DFT results

Crystal & Symmetry & Theory & Unit cell volume [Å³] & Number of formula units Z & Volume per atom [Å³] \\
\hline
GaBP2 & P-4m2, #115 & PBEsol & 61.87 & 1 & 15.47 \\